With r2SCAN with HSE06 band edges, we obtain for F on S's site in La2Cu2O2TeS (space group P4mm) (in the growth that favours it most) a formation energy (charge +1, Fermi level at VBM) of 0.96 eV, a formation energy (charge 0, Fermi level at VBM) of 2.59 eV and a formation energy (charge -1, Fermi level at VBM) of 3.19 eV. With r2SCAN with HSE06 band edges, we obtain for F_O in KZr(HPO4)(PO4) (space group P2/c) (site 4g at 0.25 0.29 0.21, in the growth that favours it most) a formation energy (charge +1, Fermi level at VBM) of -2.58 eV and a formation energy (charge -1, Fermi level at VBM) of 6.73 eV. With r2SCAN with HSE06 band edges, we obtain for interstitial H in chalcopyrite BeSiAs2 (space group I-42d) (in the growth that favours it most) a formation energy (charge +1, Fermi level at VBM) of 1.35 eV and a formation energy (charge -1, Fermi level at VBM) of 3.04 eV. Calculations on Ce_Li in Li8N2Se (space group I41md) (site 4a at 0 0 0.42, in the growth that favours it most) with r2SCAN with HSE06 band edges yield a formation energy (charge -3, Fermi level at VBM) of 14.99 eV.